{"compound": "titanium nickel silicide TiNi2Si2", "space_group": "#127", "system": "on the lattice of MoNi2Si2", "method": "PBEsol", "remark": "doubtful", "magnetic moment [μB per atom]": 0.0}
{"compound": "monazite-type BiPO4", "space_group": "P21/c", "method": "r²SCAN", "magnetic moment [μB per atom]": 0.0}
{"compound": "Ni2GeTe5", "space_group": "#156", "method": "r²SCAN+rVV10", "magnetic moment [μB per atom]": 0.0}
{"compound": "Cr3CAs", "space_group": "#63", "method": "r²SCAN", "magnetic moment [μB per atom]": 0.6}
{"compound": "rubidium lanthanum uranium sulfide Rb2La2US6", "space_group": "#12", "method": "r²SCAN+rVV10", "magnetic moment [μB per atom]": 0.0}
{"compound": "CeNi(BO3)2", "space_group": "R-3", "method": "r²SCAN+U", "magnetic moment [μB per atom]": 0.0}
{"compound": "intermetallic CePt2Au3", "space_group": "#191", "method": "r²SCAN", "remark": "the magnetic order is undecided", "magnetic moment [μB per atom]": 0.0}
{"compound": "GeMoO4", "space_group": "#109", "method": "r²SCAN", "magnetic moment [μB per atom]": 0.3}